Simulation summary

With r²SCAN, we obtain for TmAlGe in Cmcm a wavelength (dip in reflectance) of 520 nm and a reflectance (dip in reflectance) of 50 %.
With r2SCAN+rVV10, we obtain for a-C:H (22 at.% H, 2.332 g/cc) (remark: a learned potential made the glass; this method failed its lab check; its conductivities tend to be low) a Allen-Feldman thermal conductivity (600 K) of 2.31 W/(m K).
With HSE, we obtain for Mn2GaSe4 in Fd-3m a computed band gap of 0.00 eV.
With r²SCAN, we obtain for FeAgAl2 in P4/mmm an elastic constant (C11) of 203 GPa, an elastic constant (C12) of 74.2 GPa, an elastic constant (C13) of 101 GPa, an elastic constant (C33) of 134 GPa, an elastic constant (C44) of 85.1 GPa and an elastic constant (C66) of 104 GPa.